At the PBE+D3(BJ) level, a freestanding sheet of BiSbSeTe2 [R3m] (1-layer slab) shows a calculated smallest direct gap of 1.074 eV. At the r²SCAN level, SnCs2P2 [Ibam] shows an electronic permittivity of 5.33. According to r²SCAN, ZnYSi [P63/mmc] has a density of 5.17 g/cm³, a cohesive energy of 4.15 eV/atom and a states at Fermi level of 0.38 per eV per atom. According to r2SCAN+U, MoRb2F6 [Cmc21] (remark: the magnetic order is undecided) has a largest atomic moment of 1.09 μB, a magnetisation of 0.15 T and a lead of parallel spins over the best other order of 0.0 meV per magnetic atom. At the r²SCAN level, Ir2LiSi [Fm-3m] shows a magnetic moment of 0.00 μB per atom. At the r²SCAN level, AlBeSc2 [Fm-3m] shows a magnetic moment of 0.00 μB per atom. According to r²SCAN, ZnCoBa2S4 [P4/mmm] (remark: doubtful) has a magnetic moment of 0.25 μB per atom. According to GGA-PBE, fluorite-type LuH2 has a density of states within about 0.2 eV of the Fermi level of 0.193 states/eV per atom, a mean Fermi velocity of 7.218 10⁵ m/s, a shear modulus (Hill average) of 61.95 GPa, a Young's modulus (Hill average) of 152.5 GPa, an elastic constant C11 of 153.0 GPa and an elastic constant C12 of 65.26 GPa. According to r2SCAN+U, ScMnO3 [Pnma] has a largest atomic moment of 3.32 μB, a magnetisation of 0.91 T and a lead of parallel spins over the best other order of 3 meV per magnetic atom. In the lab, ScMnO3 (hexagonal, P63cm) shows an ordered moment of 4 μB (for Mn, 4.2 K, approximate). According to r²SCAN, lautite (CuAsS) [Pnma] has a calculated band gap of 0.00 eV. At the HSE06 level, CoLiRbH5 [Pmmm] shows a calculated least direct gap of 2.34 eV. At the r2SCAN+U+rVV10 level, VTlHBr2 [Amm2] shows a formation energy of -0.66 eV per atom.